Computed values

rhombohedral ScY3La3Se8 (space group R-3m) was studied in r²SCAN+rVV10, where its La 5d contribution to N(EF) in states per eV per La atom equals 0.72, its La 4f contribution to N(EF) in states per eV per La atom equals 0.18, its Y 4d contribution to N(EF) in states per eV per Y atom equals 0.59, its Sc 3d contribution to N(EF) in states per eV per Sc atom equals 1.40 and its Se 4p contribution to N(EF) in states per eV per Se atom equals 0.061.
Within r2SCAN, tetragonal Pt5ScAs (space group P4/mmm) is found to have a shear modulus of elasticity of 75.3 GPa, an elastic modulus (E) of 201 GPa, a lateral contraction ratio ν of 0.34, a theoretical density of 16 g/cm³, a bulk modulus of 207 GPa and a universal elastic anisotropy index of 0.22.
La2MgTiO6 (space group C2/m) was studied in r²SCAN shifted to the HSE06 gap, where its refractive index in the long-wavelength limit equals 2.12, its electronic contribution to the dielectric constant equals 4.50, its index of refraction at 589 nm equals 2.17, its static electronic birefringence equals 0.047, its birefringence (λ = 589 nm) equals 0.049 and its νd equals 32.
monoclinic AuAsO2 (space group P2_1/m) (biaxial ε∥ = +0.8%, (001) plane) was studied in PBEsol, where its static k value equals 33.6.
monoclinic CuGe2P3 (space group Cc) was studied in r2SCAN, where its number of electrons in occupied 3d states per Cu atom equals 9.7, its DOS-weighted average of E − E_VBM over occupied Cu 3d states equals -3.38 eV, its number of electrons in occupied 4s states per Ge atom equals 1.3, its DOS-weighted average of E − E_VBM over occupied Ge 4s states equals -10.47 eV, its number of electrons in occupied 4p states per Ge atom equals 2.4 and its number of electrons in occupied 3p states per P atom equals 3.7.
Within r²SCAN+rVV10, the tetragonal TiAlN2(001) [rock salt (100)]/hexagonal WB2(10-12) interface is found to have a work of separation (WoS) of 3.43 J/m^2, a shortest distance across the interface of 2.11 angstrom and a junction contact potential of -3.01 eV.
The (10-10) surface of Rh2Co (space group P-3m1) (9.1 Å film) was studied in r²SCAN+rVV10, where its E_vac − EF equals 4.79 eV.
monoclinic TaS3 (space group C2/m) (at a temperature of 600 K) was studied in r²SCAN+rVV10, where its 100 × F_cubic/F_harmonic at classical thermal displacements equals 20, its four-phonon scattering as a percentage of all scattering of heat-carrying phonons equals 8 and its 100 × κC/(κP + κC) equals 6.
Chevrel-phase Mo6YSe8 was studied in TM, where its average DOS within approximately ±0.4 eV of the Fermi level equals 0.334 states/eV per atom.
monoclinic Al2InP3 (space group Cc) was studied in r2SCAN, where its phononic thermal conductivity κph parallel to the crystallographic a axis at room temperature from the BTE at the r2SCAN level equals 25.40 W/m·K, its lattice thermal conductivity along the b axis at room temperature (BTE, r2SCAN) equals 21.69 W/m·K, its c-axis lattice thermal conductivity at room temperature from the Boltzmann transport equation with r2SCAN equals 26.18 W/m·K, its phonon MFP at 50% of cumulative κL at room temperature from the Boltzmann transport equation with r2SCAN equals 541.6 nm, its isotope-pure κph at room temperature, averaged over directions (BTE, r2SCAN) equals 24.44 W/m·K and its τ_4ph⁻¹/τ_tot⁻¹ for heat-carrying modes (r2SCAN-BTE, T = 300 K) equals 6.0 %.
A disordered solid solution of LaxSr1−xRh2Ge2 (x = 0.75) (space group I4/mmm) was studied in r2SCAN, where its volume per atom equals 18.8 A^3/atom.
tetragonal CoLaSb2 (space group P4/nmm) was studied in r2SCAN, where its electric field gradient Vzz at La equals -2.57 ×10²¹ V/m², its quadrupole asymmetry parameter for lanthanum equals 0.20, its magnitude of the La quadrupole coupling constant equals 12.8 MHz, its highest nuclear quadrupole resonance frequency of lanthanum equals 2.73 MHz, its electric field gradient Vzz at Co equals -2.24 ×10²¹ V/m² and its quadrupole asymmetry parameter for cobalt equals 0.87.
Within HSE06 with spin–orbit coupling, p-type transport in monoclinic Sr3P3N7 (space group P2/c) is found to have a thermopower S with 1e+18 carriers/cm³ at room temperature of 650 μV/K, a thermopower S with 1e+19 carriers/cm³ at room temperature of 452 μV/K, a thermopower S with 1e+20 carriers/cm³ at room temperature of 258 μV/K and a thermopower S with 1e+21 carriers/cm³ at room temperature of 81 μV/K.
the orthorhombic GaNi2Y2 (100) surface (space group Immm) (8.3 Å thick layer) was studied in r2SCAN, where its average nearest-neighbor distance equals 2.566 angstrom, its vertical distance between the film's topmost and bottommost nuclei equals 6.346 angstrom and its closest atom–atom distance equals 2.357 angstrom.
orthorhombic Pd8Ba2As (space group Amm2) was studied in r2SCAN, where its number of electrons in occupied 5p states per Ba atom equals 6.0, its barium 5p band centre (filled states only, Fermi level at zero) equals -12.92 eV, its number of electrons in occupied 4d states per Pd atom equals 9.4, its palladium 4d band centre (filled states only, Fermi level at zero) equals -2.47 eV, its number of electrons in occupied 4s states per As atom equals 1.6 and its arsenic 4s band centre (filled states only, Fermi level at zero) equals -11.84 eV.
triclinic AgBSe2 (space group P-1) was studied in HSE06, where its theoretical direct band gap equals 2.28 eV and its bandgap calculated with spin–orbit coupling (SOC) equals 2.00 eV.
P-type transport in monoclinic Na2GeS3 (space group P2_1/c) was studied in r²SCAN with spin–orbit coupling, where its thermopower S with 1e+18 carriers/cm³ at 600 K equals 641 μV/K, its thermopower S with 1e+19 carriers/cm³ at 600 K equals 443 μV/K, its thermopower S with 1e+20 carriers/cm³ at 600 K equals 253 μV/K and its thermopower S with 1e+21 carriers/cm³ at 600 K equals 102 μV/K.
Within r²SCAN+rVV10, ThSbTe (space group P4/nmm) is found to have a σ_abs/V for a small spherical nanoparticle in water at λ = 400–700 nm of 9.1 μm²/μm³ and a σ_abs/V for a small spherical nanoparticle in water at λ = 700–1350 nm of 11 μm²/μm³.
tetragonal Ca2SiB2O7 (space group P-42_1m) was studied in r2SCAN, where its root-mean-square displacement of Ca along one axis at 298 K equals 0.070 angstrom, its root-mean-square displacement of Si along one axis at 298 K equals 0.056 angstrom, its root-mean-square displacement of B along one axis at 298 K equals 0.065 angstrom and its root-mean-square displacement of O along one axis at 298 K equals 0.070 angstrom.
tetragonal Ga3Mn (space group P4_2/mnm) was studied in r²SCAN+DMFT at 600 K with a fixed double counting, paramagnetic, where its band gap of the paramagnetic state from DMFT equals 0.0 eV, its maximum root-mean-square z component of the instantaneous local moment in DMFT equals 2.07 Bohr magnetons and its long-time local moment from DMFT equals 0.81 Bohr magnetons.
K2PbCuCl6 (space group P21/c) was studied in r²SCAN+U+rVV10, where its DOS-weighted average of E − E_VBM over occupied Cu 3d states equals -3.82 eV, its number of electrons in occupied 3p states per Cl atom equals 5.6 and its DOS-weighted average of E − E_VBM over occupied Cl 3p states equals -2.12 eV.
Within DD-PBE0, triclinic C26H18Se2 (space group P-1) is found to have a theoretical energy band gap of 3.58 eV.
Within r²SCAN+rVV10 with HSE06 band edges, cubic GaP(110) on orthorhombic InGaN2(100) [wurtzite (11-20)] is found to have a valence band offset of GaP with respect to InGaN2 of 0.285 eV and a conduction band offset of GaP with respect to InGaN2 of 0.903 eV.
Within r2SCAN, Pd2CuSn (space group P4/mmm) is found to have an electrical resistivity at 300 K of 10.7 μΩ-cm.
Within r²SCAN+U, BaGaCr2O8 (space group P-3) is found to have a total magnetic moment per atom of 0.08 μB/atom.
orthorhombic AlWTi (space group Fmm2) was studied in MACE-MPA-0 (machine-learned potential), where its formation energy from the elements equals -0.17 eV atom⁻¹.
A neutral Ru-on-Sc antisite in ScNbRuRh (space group F-43m) (32-atom cell) was studied in vdW-DF2, where its average DOS within approximately ±0.4 eV of the Fermi level equals 0.803 states/eV per atom.
double perovskite PtCoLa2O6 was studied in r²SCAN+U, where its VB1–VB2 splitting in the spin channel of the VBM equals 0.00 eV.
RbTlOsCl6 (space group C2) was studied in r²SCAN+rVV10, where its Os–Cl nearest-neighbor distance equals 2.30 angstrom, its Tl–Cl nearest-neighbor distance equals 3.00 angstrom and its Rb–Cl nearest-neighbor distance equals 3.15 angstrom.
tetragonal Ga2Pd9Hf (space group P4/mmm) was studied in PBEsol, where its lowest zone-center optical phonon frequency (negative if imaginary) equals 68.31 cm^-1.
Within r²SCAN+U, K2Fe(SO4)2·2H2O (space group P-1) is found to have an energy above hull (E_hull) of 0.0 meV per atom and a theoretical density of 2.70 g/cm³.
rhombohedral V3NaCl8 (space group R-3m) was studied in r²SCAN+U+rVV10, where its electric field gradient Vzz at Na equals 0.27 ×10²¹ V/m², its quadrupole asymmetry parameter for sodium equals 0.00, its magnitude of the Na quadrupole coupling constant equals 0.686 MHz, its highest nuclear quadrupole resonance frequency of sodium equals 0.343 MHz, its electric field gradient Vzz at V equals -1.54 ×10²¹ V/m² and its quadrupole asymmetry parameter for vanadium equals 0.47.